Calculated properties

[rVV10] CrAlS3 (Cmc2_1, No. 36): unit cell volume = 393.2 Å³, number of formula units Z = 4